Formula	Space group	Case	Theory	Remark	Result
Rb2Co(H2P2O7)2·2H2O	P-1, no. 2	-	r²SCAN+U	-	root-mean-square displacement of Rb along one axis at 0 K 0.057 Å; root-mean-square displacement of Co along one axis at 0 K 0.046 Å; root-mean-square displacement of H along one axis at 0 K 0.131 Å; root-mean-square displacement of P along one axis at 0 K 0.047 Å; root-mean-square displacement of O along one axis at 0 K 0.068 Å
Sc2CuS	Cmcm, no. 63	-	DFT-r2SCAN	-	calculated band gap 0.00 eV
CaBe2Ge2-type SrPd2Sb2	-	(111) facet	DFT-r2SCAN	-	E_vac − EF 4.03 eV
face-centered cubic Pt(111)/β-Li3Sb(111) stack	-	-	r²SCAN+rVV10	this method failed a lab check: work of separation	work of separation W_sep 1.86 J/m^2
VCrNi12In2	I4/mmm, no. 139	-	DFT-r2SCAN	-	formation energy from the elements -0.09 eV/atom
Mg30MnFeO32	Pmmm, no. 47	evaluated at temperature T = 600 K	r²SCAN+U	-	κ_lat 13 W m⁻¹ K⁻¹; isotopically pure lattice thermal conductivity 14 W m⁻¹ K⁻¹; lattice thermal conductivity at a crystallite size of 100 nm 8.3 W m⁻¹ K⁻¹; lattice component of thermal diffusivity 3.3 mm²/s; volumetric heat capacity at constant volume 4.08 MJ/(m³ K); heat-capacity-weighted phonon–phonon linewidth in per cent of frequency 2.3
zincblende CdTe	-	nearest-neighbor Ag_Cd–P_Te pair	DFT-r2SCAN	-	lowest obtained energy ΔE_min at 5.44 Å defect spacing and charge -2, measured from the closest-pair configuration -0.25 eV
AuGe2S2	C2/m, no. 12	n-type carriers	r²SCAN+SOC	The undoped crystal's own electrons and holes change the coefficient by 10 μV/K or more up to 10²¹ per cm³ at 300 K, up to 10²¹ at 600 K and up to 10²¹ at 900 K, and the second set's often at heavier doping and lower temperature too. Those values, of which some even have their sign reversed, hang on the overlap, and on giving electrons and holes the same relaxation time. r2SCAN can close a real gap. HSE06 gives these bands no gap	absolute Seebeck coefficient S(T = 300 K) at doping level N = 1e+18 cm⁻³ 20 uV/K; absolute Seebeck coefficient S(T = 300 K) at doping level N = 1e+19 cm⁻³ 20 uV/K; absolute Seebeck coefficient S(T = 300 K) at doping level N = 1e+20 cm⁻³ 21 uV/K; absolute Seebeck coefficient S(T = 300 K) at doping level N = 1e+21 cm⁻³ 11 uV/K